With DFT-PBEsol, we obtain for YScAg4 [Cmmm, orthorhombic] a unit-cell volume of 231.3 Å³ and a number of atoms in the cell of 12.

With WC, we obtain for Cs2KAl3Bi3H3 [R3, rhombohedral] a unit cell volume (hexagonal axes) of 1017 Å³ and a number of formula units Z of 3.

Calculations on O1-NiO2 [P-3m1] with HSE06+D3 yield a unit cell volume of 30.26 Å³ and a number of formula units Z of 1.

With DFT-PBEsol, we obtain for Sn2Cd3Se3Te2 [R-3m, rhombohedral] a volume of the unit cell (hexagonal axes) of 774.1 Å³, a number of formula units Z of 3 and a volume per atom of 25.80 Å³.

Calculations on RbKCu2Se2 [P-3m1, trigonal] with optPBE-vdW yield a volume of the unit cell of 156.5 Å³, a number of formula units Z of 1 and a volume per atom of 26.08 Å³.

With DFT (r2SCAN), we obtain for Cs3V2Br7 [Cmmm, orthorhombic] a unit-cell volume of 845.0 Å³ and a number of formula units Z of 2.

With DFT-PBE, we obtain for PbCaZrTiO6 [F-43m, cubic] a unit cell volume (40 atoms) of 526.8 Å³ and a volume per atom of 13.17 Å³.

Calculations on TaTiN2 [P4/mmm, tetragonal] with DFT (r2SCAN) yield a cell volume of 40.61 Å³, a number of atoms in the cell of 4 and a volume per atom of 10.15 Å³.

Calculations on SrAuPdSi2 [I-4m2, tetragonal] with WC yield a unit cell volume of 189.0 Å³ and a number of formula units Z of 2.

With PET-OMAD-S (machine-learned potential), we obtain for CoSi (cobalt monosilicide) [C2/m, monoclinic] a unit cell volume of 183.0 Å³ and a number of formula units Z of 8.

Calculations on MgZnTe2 [P3m1, trigonal] with DFT-PBE yield a volume of the conventional unit cell of 255.6 Å³ and a number of formula units Z of 2.

Calculations on In3Ga4PAs6 [Cm] with DFT-PBEsol yield a conventional cell volume (28 atoms) of 687.6 Å³.

Calculations on MnCuSb [P4/nmm] with DFT-PBE yield a volume of the conventional unit cell (Z = 2) of 97.38 Å³.

Calculations on Y2Ni2Al [Cmmm, orthorhombic] with DFT (r2SCAN) yield a cell volume of 192.3 Å³ and a number of formula units Z of 2.

Calculations on K2SrTaO4F [Pnma, orthorhombic] with DFT (r2SCAN) yield a cell volume of 676.1 Å³ and a number of atoms in the cell of 36.

With SG4, we obtain for Cd2Hg3S5 [R3m, rhombohedral] a volume of the unit cell (hexagonal axes) of 756.5 Å³ and a number of atoms in the cell of 30.

With DFT (r2SCAN), we obtain for SrGaTaSe5 [C2/c] a unit cell volume (Z = 4) of 858.3 Å³.

Calculations on RaIrPtSe6 [P312] with DFT-PBEsol yield a conventional cell volume (Z = 1) of 259.4 Å³ and a volume per atom of 28.82 Å³.

With DFT (LDA), we obtain for TiMoGe2 [P-6m2] a unit cell volume (Z = 1) of 60.70 Å³.

With DFT (r2SCAN), we obtain for Pt3AgO [Pm, monoclinic] a unit cell volume (80 atoms) of 1176 Å³.

Calculations on zinc-blende GaAs [F-43m] with DFT (r2SCAN) yield a cell volume V of 182.3 Å³, a number of formula units Z of 4 and a volume per atom of 22.79 Å³.

Calculations on Cd4SSe2Te [R3m, rhombohedral] with hybrid DFT (HSE06) yield a unit cell volume (hexagonal axes, 24 atoms) of 709.6 Å³.

Calculations on CrMn2GaN [Pmm2, orthorhombic] with DFT (LDA) yield a unit cell volume (10 atoms) of 102.1 Å³ and a volume per atom of 10.21 Å³.

With optB88-vdW, we obtain for SbF5 [I4/m] a unit cell volume of 166.4 Å³, a number of formula units Z of 2 and a volume per atom of 13.86 Å³.